Calculated properties

r2SCANh run on Ag40LuSb7S32 (Cm) finished: net moment = 0.00 μB/formula unit
r2SCAN meta-GGA run on Ni9TaSb2 (P4/mmm) (remark: the magnetic order is undecided) finished: magnetic moment per formula unit = 0.00 μB
r2SCAN meta-GGA run on Ni3Co2FeP3 (Amm2) finished: net moment = 1.30 μB/formula unit
DFT-LDA run on Al3Ir (P63/mmc) finished: M_tot = 0.00 μB per formula unit